BiLa6Mg5 (Cmmm) by r2SCAN meta-GGA -> density of states at the Fermi energy 0.77 per eV per atom
Hf12In3Mg (P4/mmm) by r2SCAN meta-GGA -> density of states at the Fermi energy 0.85 per eV per atom
Ni2Ti2Zn3 (R-3m) by r2SCAN meta-GGA -> density of states at the Fermi energy 0.34 per eV per atom
HfTaTe4 (C2/m) by r2SCAN+rVV10 -> density of states at the Fermi energy 0.45 per eV per atom
Hf4InGaP2 (P-6m2) by r2SCAN meta-GGA -> density of states at the Fermi energy 0.33 per eV per atom
Co17Th2 (R-3m) by r2SCAN meta-GGA -> density of states at the Fermi energy 1.02 per eV per atom
Fe2Ge2Pr (I4/mmm) by r2SCAN meta-GGA -> density of states at the Fermi energy 0.46 per eV per atom
Cu4HfSc (P4/mmm) by r2SCAN meta-GGA -> density of states at the Fermi energy 0.30 per eV per atom
Ga2Y5Zn (I4/mcm) by r2SCAN meta-GGA -> density of states at the Fermi energy 0.73 per eV per atom
La8IrSn2 (C2/m) by r2SCAN meta-GGA -> density of states at the Fermi energy 1.03 per eV per atom
Au4BaCaMg2 (R-3m) by r2SCAN meta-GGA -> density of states at the Fermi energy 0.45 per eV per atom
As3Y4 (R-3m) by r2SCAN+rVV10 -> density of states at the Fermi energy 0.44 per eV per atom